Q: What does r²SCAN+rVV10 give for Ta3Pd6Hg2 in Pmmn?
A: The total spin moment is 0.00 μB/formula unit.

Q: What does DFT-r2SCAN give for Zn$_3$CoSc$_6$ in P2$_1$/m?
A: The total magnetic moment per formula unit is 0.67 μB.

Q: What does v2-sregTM give for Ni5Ge in Cmmm?
A: The magnetic moment is 1.64 μB/formula unit.

Task: estimate the DFT-r2SCAN result for TiHfBa$_2$O$_6$ in Fm$\bar{3}$m.
Answer: total spin moment 0.00 μB per formula unit

Q: What does AM05 give for Sn$_2$Au$_3$Mn$_3$ in Amm2 (remark: another spin order may be lower)?
A: The magnetic moment per formula unit is 11.53 μB.

Task: estimate the r²SCAN+U+rVV10 result for chromium oxide bromide in Pmmn (remark: the magnetic order is undecided).
Answer: total moment μ$_{tot}$ 3.0 μB per formula unit

Q: What does r²SCAN+rVV10 give for ThAl2 in P6/mmm?
A: The net magnetic moment is 0.00 μB per formula unit.

Task: estimate the r²SCAN+rVV10 result for Bi$_3$Eu$_4$ in I$\bar{4}$3d (remark: the magnetic order is undecided).
Answer: net magnetic moment 27.06 μB per formula unit